Calculated properties

Compound	Symmetry	Theory	Sommerfeld coefficient γ [mJ/(mol K²)]
Co5CrWTi	Amm2	PBEsol+DMFT	40.424